Simulation summary

AcAuPb intermetallic (F-43m), (110) surface plane by DFT (r2SCAN) => E_vac − E_F 3.49 eV